Simulation summary

According to HSE06, triclinic C₂₂H₂₈N₂O₆ [#2] has a computed band gap of 3.10 eV.

At the r2SCAN+rVV10 level, rhombohedral UHSI [#160] shows a computed band gap of 0.60 eV.

According to WC, hexagonal Cu₂ScLuSi₂ [#187] (2:2 superlattice) has a computed band gap of 0.00 eV.

At the HSE06 level, orthorhombic HgMgSb₄ [#22] shows a computed band gap of 0.47 eV.

According to optB86b-vdW, rhombohedral AlBiSe₃ [#160] has a computed band gap of 0.60 eV.

According to HSE06+D3(BJ), triclinic C₁₄H₁₀N₄ [#2] has a computed band gap of 3.50 eV.

At the HSE06 level, Sr3Mn2Cu2Sb4 [P-3m1] shows a computed band gap of 0.48 eV.

According to DD-r2SCANH, C8H16N2O8S2 [P-1] (at 1.5 GPa) has a computed band gap of 6.55 eV.

According to r²SCAN, tetragonal GaIn₃Sc₁₂ [#123] has a computed band gap of 0.00 eV.

According to r2SCAN+rVV10, triclinic VCuAg₂O₄ [#1] has a computed band gap of 0.78 eV.

At the HSE06 level, Sr2GeSb2 [P21/c] shows a computed band gap of 0.68 eV.

According to HSE06, orthorhombic FeNiF₄ [#30] has a computed band gap of 3.72 eV.

At the HSE06+D3(BJ) level, rhombohedral GeSbSe₃ [#148] shows a computed band gap of 0.39 eV.

Experimentally, unstrained PtS2 (P-3m1) has a band gap of 0.95 eV (layer-type structure). According to rVV10, 1T-PtS₂ [#164] ((101̄0)-plane biaxial strain: +3%, cell clamped out of plane) has a computed band gap of 0.38 eV.

According to r2SCAN+rVV10, rhombohedral SnPb₃Te₄ [#160] (remark: without spin-orbit coupling) has a computed band gap of 0.27 eV.

At the mBEEF level, tetragonal PdHf₂Sb₃ [#115] shows a computed band gap of 0.00 eV.